{"compound": "PtCuZn", "space_group": "P3m1", "method": "r2SCAN", "CIE L*": 82, "a* value": -1, "CIELAB b*": 5, "CIELAB chroma C*": 5}
{"compound": "RbKHgZnAs2", "space_group": "P3m1", "method": "r2SCAN+rVV10", "CIE L*": 63, "a* value": -6, "CIELAB b*": -4, "CIELAB chroma C*": 7}
{"compound": "(O2)Zn2F5", "space_group": "Cmmm", "method": "r2SCAN", "CIE L*": 27, "a* value": 27, "CIELAB b*": -4, "CIELAB chroma C*": 27}
{"compound": "Sn2PSe", "space_group": "R-3m", "method": "r2SCAN", "CIE L*": 86, "a* value": -5, "CIELAB b*": 1, "CIELAB chroma C*": 5}
{"compound": "Ti3PtN", "space_group": "Cmcm", "method": "r2SCAN", "CIE L*": 79, "a* value": -1, "CIELAB b*": 8, "CIELAB chroma C*": 8}
{"compound": "intermetallic Mg2Au6Ga", "space_group": "P42/mnm", "method": "r2SCAN", "CIE L*": 90, "a* value": 0.00, "CIELAB b*": 6, "CIELAB chroma C*": 6}
{"compound": "tin niobium selenide SnNb5Se8", "space_group": "C2/m", "method": "r2SCAN", "CIE L*": 72, "a* value": 1, "CIELAB b*": 9, "CIELAB chroma C*": 9}
{"compound": "CaPdSn3", "space_group": "I4mm", "method": "r2SCAN", "CIE L*": 82, "a* value": 0.00, "CIELAB b*": -2, "CIELAB chroma C*": 2}